DFT results

Co$_{2}$O(PO$_{4}$) in C2/c, #15 by r2SCAN+U => maximum altermagnetic splitting ΔE$_{max}$ 0.47 eV, avg. altermagnetic splitting ΔE$_{avg}$ 0.082 eV, energy of the lowest non-altermagnetic order relative to the lowest altermagnetic order 115.5 meV per magnetic atom
Ni$_{2}$CrO$_{5}$ in I4$_{1}$/amd, #141 by r2SCAN+U => maximum altermagnetic splitting ΔE$_{max}$ 0.30 eV, avg. altermagnetic splitting ΔE$_{avg}$ 0.068 eV, energy of the lowest non-altermagnetic order relative to the lowest altermagnetic order 13.9 meV per magnetic atom